Simulation summary

orthorhombic AlSn$_2$Sr$_2$ [Ibam]; DFT (r2SCAN); 400–700 nm absorption cross section per volume of a sphere in water in the small-particle limit 13 μm²/μm³; 700–1350 nm absorption cross section per volume of a sphere in water in the small-particle limit 7.4 μm²/μm³
orthorhombic MnN$_4$Nb$_2$Sr [Cmcm]; DFT (r2SCAN); shortest Mn–N bond length 1.91 Å; shortest Nb–N bond length 2.01 Å; shortest Sr–N bond length 2.48 Å
cubic AlFeIrTi [F$\bar{4}$3m]; DFT (r2SCAN); atomisation energy per atom including spin-orbit effects 5.59 eV per atom
orthorhombic PdSrZn [Pnma]; DFT (r2SCAN); rms displacement of Sr along the a axis at 298 K 0.102 Å; √⟨u_b²⟩ of Sr at 298 K 0.108 Å; rms thermal displacement of Sr atoms parallel to c at 298 K 0.105 Å; rms displacement of Pd along the a axis at 298 K 0.119 Å; √⟨u_b²⟩ of Pd at 298 K 0.105 Å; rms thermal displacement of Pd atoms parallel to c at 298 K 0.116 Å
a-Si$_{0.95}$Zr$_{0.05}$O$_{0.29}$N$_{1.14}$; r2SCAN with HSE06's shift (remark: a learned potential made the glass); theoretical Tauc band gap 3.773 eV; n at 633 nm 1.997
monoclinic NiPt [P2/m]; hybrid DFT (HSE06); theoretical band gap 0.00 eV; vs expt.: Pt0.5Ni0.5 (alloy, disordered fcc, Fm-3m): band gap = 0 eV (a metal, no gap)
tetragonal Al$_4$CuFe$_3$ [I4/mmm]; DFT (r2SCAN); net magnetization 0.24 μ_B/atom
orthorhombic BFeO$_4$Pb [Pnma]; r2SCAN+U; c$_{33}$ 115 GPa; c$_{44}$ 70.5 GPa; c$_{66}$ 48.3 GPa
tetragonal BiO$_8$P$_2$Y [I$\bar{4}$m2]; DFT (r2SCAN); Fröhlich coupling constant α for electrons 3.61; binding energy of the electron polaron 229 meV; hole Fröhlich coupling constant 3.49; stabilisation energy of the hole polaron 222 meV
trigonal Ba$_2$Ni$_3$ [P$\bar{3}$m1]; WC (remark: doubtful: it includes the strain energy of another functional's geometry); ΔH$_f$ -0.04 eV per atom
monoclinic AsGa$_3$S$_3$ [Cm]; HSE06 with spin–orbit coupling; S (undoped, highest-σ direction, 900 K) -149 μV K⁻¹; Seebeck coefficient S of the undoped material at 900 K along the axis of second-highest conductivity -1035 μV K⁻¹; Seebeck coefficient S of the undoped material at 900 K along the principal axis of lowest conductivity -670 μV K⁻¹
AgIrS2 [P21/m], electrons; HSE06 with spin–orbit coupling; max. power factor/τ (T = 300 K) 16 ×10¹⁰ W/(m K² s); max. power factor/τ (T = 600 K) 43 ×10¹⁰ W/(m K² s); max. power factor/τ (T = 900 K) 76 ×10¹⁰ W/(m K² s)
cubic SbSc$_3$ [Pm$\bar{3}$n]; DFT (r2SCAN); density 4.675 g/cc; ⟨d$_{NN}$⟩ 2.919 Å; length of lattice vector a 5.670 Å; Sc-site bond length averaged over the 14 nearest neighbours 3.295 Å
orthorhombic Cs$_2$O$_2$ [Immm], missing oxygen atom ($\mathrm{v_{O}}$), growth conditions giving the lowest defect formation energy; r2SCAN+rVV10 with HSE06 band edges; formation energy (E$_F$ = E$_g$/2) 0.20 eV
orthorhombic AgHoSe$_2$ [P2$_1$2$_1$2$_1$]; DFT (r2SCAN) (remark: 4f levels left out); hull distance 8 meV per atom; density 7.28 g/cc; vs expt.: density = 7.17 g/cm³ (orthorhombic, AgErSe2 type, X-ray)
monoclinic Au$_5$Ca$_4$Si$_2$ [P2/m]; DFT (r2SCAN); elastic tensor component C$_{11}$ 98.9 GPa; elastic tensor component C$_{12}$ 47.1 GPa; elastic tensor component C$_{13}$ 55.4 GPa; elastic tensor component C$_{22}$ 79.9 GPa; elastic tensor component C$_{23}$ 49.1 GPa; elastic tensor component C$_{33}$ 122 GPa